First-principles data

r2SCAN predicts that GaAlP₂ in Cm (fixed GaAlAs₂ cell) has a lowest optical phonon at the zone centre (negative if imaginary) of 94.40 cm⁻¹, a mean electronic relative permittivity of 8.707 and a long-wavelength refractive index (mean over directions) of 2.951.
r2SCAN+U predicts that VSe₂O₆ in P4cc has a log moment slope with log volume of 0.20 and a hydrostatic bulk modulus of 35.7 GPa.
r2SCAN predicts that CaAlF₆ in Fm3̄m (ε_[111] = -0.75%, uniaxial) has a lowest optical phonon at the zone centre (negative if imaginary) of 35.06 cm⁻¹.
optPBE-vdW predicts that Ag₄HgGe₂S₇ in Cc (remark: doubtful: it includes the strain energy of another functional's geometry) has a formation energy of -0.29 eV/atom.
r2SCAN with spin–orbit coupling predicts that conduction electrons in Cd₂(SO₄)(OH)₂ in C2/c has a highest power factor over relaxation time (300 K) of 2.7 ×10¹⁰ W/(m K² s), a highest power factor over relaxation time (600 K) of 7.6 ×10¹⁰ W/(m K² s) and a highest power factor over relaxation time (900 K) of 14 ×10¹⁰ W/(m K² s).
r2SCAN gives PdGaO₂ in R3̄m an absorption of a small sphere in water (400 to 700 nm) of 29 μm²/μm³ and an absorption of a small sphere in water (700 to 1350 nm) of 13 μm²/μm³.
r2SCAN+rVV10 predicts that P3₁21 BeF₂(101̄1)/Pm3̄m ScF₃(110) has a work of separation of 1.14 J/m², a shortest distance across of 1.54 Å and an interface dipole of -0.248 eV.
r2SCAN gives HfNb₃Ti₂N₆ in P3m1 (fixed HfNb₃V₂N₆ cell) a mean distance to the nearest neighbour of 2.154 Å and a mean distance from the Ti site to its 6 nearest neighbours of 2.134 Å.
PBEsol predicts that Mg3Hf2ZrIr3In3 in Imm2 has a shear modulus (Hill average) of 52.27 GPa, a Young's modulus (Hill average) of 139.9 GPa, a highest zone-centre vibration of the computed cell of 308.7 cm⁻¹, an energy of mixing from MgZrIrIn and MgHfIrIn in the F-43m structure of -0.546 meV/atom, a Poisson's ratio (Hill average) of 0.339 and a longitudinal speed of sound in a polycrystal of 4.335 km/s.
r2SCAN gives Mg₂SnSiN₄ in I4̄2m (calculated at 600 K) a lattice thermal conductivity within one 100 nm grain (a) of 14 W/(m K), a lattice thermal conductivity within one 100 nm grain (b) of 14 W/(m K) and a lattice thermal conductivity within one 100 nm grain (c) of 9.2 W/(m K).
r2SCAN predicts that Ca₃La in R3̄m has a plasma frequency of 1.71 eV, a rms Fermi velocity of 2.34 ×10⁵ m/s, a resistivity times mean free path of 43.5 ×10⁻¹⁶ Ω m², a lowest plasma frequency of 1.64 eV, a highest plasma frequency of 1.75 eV and a resistivity times mean free path along best axis of 42.8 ×10⁻¹⁶ Ω m².
r2SCAN+rVV10 predicts that amorphous Si87Al13 oxynitride with 61% N (remark: a learned potential made the glass) has a density of 2.901 g/cm³, a Young's modulus of 192.071 GPa, a mean coordination of the cations of 4.040, a mean bond length of 1.722 Å and a formation energy of -1.757 eV/atom.